First-principles data

compound, space group, functional, result
NaAg2MnBr6, R3, r2SCAN+U+rVV10, volume of the conventional unit cell (hexagonal axes) 794.1 Å³; number of formula units Z 3
CaLi4P2, R-3m, r2SCAN+SOC, "volume of the conventional unit cell (hexagonal axes, Z = 3) 347.8 Å³; volume per atom 16.56 Å³"
Rb2V2HCl5, Amm2, r2SCAN+U+rVV10, volume of the conventional unit cell (Z = 2) 478.6 Å³
CaBi3O6, R-3, r2SCAN, volume of the conventional unit cell (hexagonal axes) 963.0 Å³; number of formula units Z 6